InAlN2 (P3m1)
functional: DFT (PBEsol)
unit cell volume: 206.5 Å³
number of atoms in the cell: 16

Cs2RbAg3As2 (R-3m)
functional: OFR2
cell volume V (hexagonal axes, Z = 3): 754.9 Å³

LaYO3 (lanthanum yttrium oxide) (P-6m2)
functional: hybrid DFT (HSE06)
unit cell volume (Z = 1): 102.3 Å³
volume per atom: 20.45 Å³

In2AsSb (P3m1)
functional: DFT (r2SCAN)
cell volume (4 atoms): 127.3 Å³